Simulation summary

LiTl$_3$O$_2$ (C2/m); r²SCAN+rVV10; energy above the convex hull 22 meV per atom; E$_{coh}$ 3.39 eV per atom; mass density 9.30 g/cm^3; formation energy per atom including spin-orbit coupling -0.936 eV per atom
HfMn$_3$Mg$_8$ (P3m1); PBEsol+DMFT; largest screened d-shell local moment in the paramagnetic phase 3.851 Bohr magnetons; largest instantaneous d-shell magnetic moment 3.892 Bohr magnetons
NaCuTiS$_3$ (Pnma); r²SCAN + SOC (remark: The undoped crystal's own electrons and holes change the coefficient by 10 μV/K or more up to 10¹⁸ per cm³ at 300 K, up to 10²⁰ at 600 K and up to 10²⁰ at 900 K, and the second set's often at heavier doping and lower temperature too. Those values hang on the gap, and on giving electrons and holes the same relaxation time. r2SCAN usually makes a gap too narrow. HSE06 gives these bands a gap of 0.96 eV); intrinsic σ/τ at 300 K 0.021 ×10¹⁸ per Ω m s; intrinsic σ/τ at 600 K 0.74 ×10¹⁸ per Ω m s; intrinsic σ/τ at 900 K 2.6 ×10¹⁸ per Ω m s
Rb$_3$KIn$_4$Bi$_4$H$_4$ (R3m); PET-OMAD-S (machine-learned potential); modulus of rigidity (Hill average) 10.32 GPa; Young's modulus E in the Hill approximation 26.28 GPa; second-order elastic constant C$_{11}$ 42.01 GPa; second-order elastic constant C$_{12}$ 18.53 GPa; second-order elastic constant C$_{13}$ 8.37 GPa; second-order elastic constant C$_{33}$ 27.01 GPa